Simulation summary

Calculations on rhombohedral BaCo2SbAsO8 [R3] with DFT (PBE) (remark: another spin order may be lower) yield a total spin moment per formula unit of 6.01 μB. With r2SCANh, we obtain for Sr16Bi7PdPtSc7O48 [P-1] a total spin moment of 0.00 μB per formula unit. Calculations on tetragonal titanium iron phosphide (TiFe4P2) [P4_2/mnm] with r2SCAN meta-GGA yield a magnetic moment of 9.13 μB/formula unit. Calculations on orthorhombic GdCuZn2 intermetallic [Cmcm] with r2SCAN meta-GGA yield a total magnetic moment of 7.57 μB/formula unit. With HSE06+D3, we obtain for trigonal GeSi8C9 [P3m1] a total spin moment of 0.00 μB/formula unit. Calculations on orthorhombic thallium manganese fluoride (Tl2Mn3F8) [Cmmm] with r2SCAN+U yield a net moment per formula unit of 0.00 μB. Calculations on Zn2V4O9 [C2/c] with r2SCAN+U+rVV10 (remark: the magnetic order is undecided) yield a magnetic moment per formula unit of 0.00 μB. Calculations on tetragonal GaMnRh2 intermetallic [P4/mmm] with r2SCAN+SOC (remark: other calculations of this phase find no net moment) yield a total spin moment per formula unit of 4.40 μB. With r2SCAN+rVV10, we obtain for monoclinic Na6Mg(SO4)4 [C2] a magnetic moment of 0.00 μB per formula unit. Calculations on CoMo [Pm-3m] with DFT (PBE) (remark: not the ground state) yield a magnetic moment of 2.07 μB/formula unit. With r2SCAN meta-GGA, we obtain for cubic NiRhCuSn intermetallic [F-43m] a net magnetic moment of 0.18 μB per formula unit. Calculations on cubic Rh3Co intermetallic [Pm-3m] with optB86b-vdW yield a magnetic moment of 2.68 μB per formula unit. With DFT (PBE), we obtain for monoclinic Co3Cu2 intermetallic [C2/m] (remark: another spin order may be lower) a total spin moment of 4.89 μB per formula unit. Calculations on orthorhombic MnFe8Pt2Pd intermetallic [Amm2] with EV93 (remark: not the ground state) yield a net moment per formula unit of 27.07 μB. Calculations on lacunar spinel GaV4Se8 [F-43m] with vdW-DF3-opt2 yield a total magnetic moment of 5.00 μB per formula unit. Calculations on haydeeite (Cu3Mg(OH)6Cl2) with r2SCAN+U+rVV10 yield a total magnetic moment per formula unit of 3.00 μB. With r2SCAN meta-GGA, we obtain for tetragonal uranium ruthenium nitride (U5RuN3) [P4/mmm] a net moment of 9.76 μB/formula unit. Calculations on NiPd3 [I4/mmm] with r2SCAN meta-GGA yield a magnetic moment per formula unit of 2.02 μB. Calculations on monoclinic zirconium tantalum carbide (ZrTa5C2) [Pm] with r2SCAN meta-GGA yield a net magnetic moment of 0.00 μB/formula unit. Calculations on tetragonal K4NiSn4 intermetallic [P4_2/n] with r2SCAN meta-GGA yield a total spin moment per formula unit of 0.00 μB. Calculations on K2CaVCl6 [P21/c] with DFT (PBE) yield a net magnetisation of 0.00 μB per formula unit. Calculations on tetragonal Pd3Ag intermetallic [I4/mmm] with r2SCAN meta-GGA (remark: the magnetic order is undecided) yield a total spin moment per formula unit of 0.71 μB. With DFT (PBE), we obtain for cubic potassium platinum telluride (K6PtTe2) [Fm-3m] a total magnetic moment per formula unit of 0.00 μB. With r2SCAN meta-GGA, we obtain for hexagonal Cu3CdZnIn intermetallic [P6_3mc] a net magnetisation of 0.00 μB per formula unit.